First-principles data

## GaTi3C [Cmmm], neutral carbon vacancy, 30-atom supercell, referenced to the pure elements
SevenNet-0 (machine-learned potential) results
E_f: 2.03 eV

## In3Ga2AlAs6 [Pm], neutral In vacancy (site 1 of 3), 24-atom cell, from the pure elements
GGA-PBEsol results
remark: doubtful
E_f: 2.86 eV

## ReYbBa2O6 [Fm-3m], neutral ytterbium vacancy, 40-atom supercell, referenced to the pure elements
r²SCAN results
remark: doubtful: the run may have ended in a false, metastable or unconverged electronic or spin state
E_f: 4.82 eV

## In2Pd3S2 [R-3m], neutral indium vacancy (6-fold site), 28-atom supercell, referenced to the pure elements
HSE06 results
remark: doubtful: it includes the strain energy of another functional's geometry
E_f: 1.53 eV

## double perovskite RuGdSr2O6, neutral gadolinium on the ruthenium site, 40-atom supercell, referenced to the pure elements
r²SCAN results
remark: not the ground state; doubtful: it includes the strain energy of another functional's geometry
E_f: -1.98 eV

## Ir6WTa [P-6m2], neutral hydrogen interstitial defect, 24-atom supercell, referenced to the pure elements
r2SCAN+SOC results
remark: doubtful: it includes the strain energy of another functional's geometry
E_f: 0.98 eV

## Al3PAsSb [C222], neutral antimony vacancy (site 2 of 2), 72-atom supercell, referenced to the pure elements
LDA results
remark: doubtful: it includes the strain energy of another functional's geometry
E_f: 2.24 eV

## Heusler InAg2Y, neutral yttrium vacancy, yttrium chemical potential at its upper limit
r²SCAN results
E_f: 1.70 eV

## Sn4Y3 [Cmcm], neutral tin vacancy, lattice site 4a (0 0 0), μ_Sn at the Sn-rich limit
r²SCAN results
E_f: 1.17 eV

## Co2Si [Pnma], neutral silicon vacancy, silicon chemical potential at its upper limit
r²SCAN results
E_f: 2.80 eV

## MgY2Al [P4/mmm], neutral Al vacancy, 32-atom cell, from the pure elements
PET-MAD-S 1.6 (machine-learned potential) results
E_f: 1.98 eV

## MnRbAs [P4/nmm], neutral manganese on the arsenic site, 24-atom supercell, referenced to the pure elements
LDA results
remark: doubtful: it includes the strain energy of another functional's geometry
E_f: 4.90 eV

## Ni3P [Pnma], neutral phosphorus vacancy, phosphorus chemical potential at its upper limit
r²SCAN results
E_f: 3.17 eV

## ordered Nb2In0.5Ga0.5C [P-6m2], neutral argon interstitial defect, 32-atom supercell, referenced to the pure elements
r2SCAN+SOC results
remark: doubtful: it includes the strain energy of another functional's geometry
E_f: 7.07 eV

## Sn2Pd3Mg2 [R3m], neutral tin vacancy (11-fold site), 28-atom supercell, referenced to the pure elements
GGA-PBEsol results
E_f: 2.22 eV

## Co8NbMg3 [P3m1], neutral magnesium vacancy (next to 12 Co and 4 Mg), 36-atom supercell, referenced to the pure elements
r²SCAN results
E_f: 2.20 eV

## Al2Yb [Fd-3m], neutral oxygen interstitial defect, in the ytterbium-rich limit, using a cell of 24 atoms
MACE-MPA-0 (machine-learned potential) results
E_f: -4.44 eV

## SrIrIn2Ga2 [Pmma], neutral Ir vacancy, 24-atom cell, from the pure elements
BLYP results
remark: doubtful: it includes the strain energy of another functional's geometry
E_f: 1.25 eV

## ZnBaP2O7 [P-1], neutral phosphorus vacancy, Wyckoff 2i, x = 0.29, y = 0.69, z = 0.9, phosphorus-rich growth
r²SCAN results
E_f: 11.44 eV

## Mo2Y5O12 [C2], neutral oxygen vacancy, Wyckoff 4c, x = 0.16, y = 0.25, z = 0.08, oxygen-rich
r2SCAN+U results
E_f: 4.58 eV

## ordered CdSnAs0.5P1.5 [C2], neutral cadmium vacancy, cadmium chemical potential at its upper limit
r2SCAN+rVV10 results
E_f: 2.66 eV

## TaV2C2 [R-3m], neutral C vacancy, C-rich
r²SCAN results
E_f: 1.47 eV

## C4H4O2N2 [P-1], neutral nitrogen vacancy, Wyckoff 2i, x = 0.26, y = 0.95, z = 0.67, nitrogen-rich growth
r2SCAN+rVV10 results
E_f: 0.54 eV

## Co4Ba3Ge4 [I-43m], neutral cobalt self-interstitial, 33-atom supercell, referenced to the pure elements
PET-OMat-S (machine-learned potential) results
E_f: 2.33 eV

## Ga4AgAu3Sr2 [P-4m2], neutral strontium vacancy, 30-atom supercell, referenced to the pure elements
PET-OMAD-S (machine-learned potential) results
E_f: 3.19 eV

## Hf3S4Te2 [P-3m1], neutral hydrogen interstitial defect, 36-atom supercell, referenced to the pure elements
HSE06+D3(BJ) results
remark: doubtful: it includes the strain energy of another functional's geometry
E_f: 1.01 eV

## W4V9 [R-3m], neutral tungsten vacancy (15-fold site), in the vanadium-rich limit, using a cell of 52 atoms
r²SCAN results
E_f: 4.99 eV

## ordered Cd0.75Zn0.25Se [Amm2], neutral selenium vacancy (next to 2 Cd and 2 Zn), 32-atom supercell, referenced to the pure elements
GGA-PBEsol results
E_f: 2.94 eV

## GdOBr [P4/nmm], neutral bromine vacancy, bromine chemical potential at its upper limit
r2SCAN+rVV10 results
E_f: 4.23 eV

## Ga2Al2PAs3 [Pmm2], neutral As vacancy (site 2 of 2), 32-atom cell, from the pure elements
r²SCAN results
E_f: 4.24 eV

## Nb6C5N [P-31m], neutral nitrogen on the carbon site (site 3 of 3), 36-atom supercell, referenced to the pure elements
r²SCAN results
E_f: -1.62 eV

## Y5Pd2Ag [Fmmm], neutral Pd vacancy, 32-atom cell, from the pure elements
PET-OMAD-S (machine-learned potential) results
E_f: 2.42 eV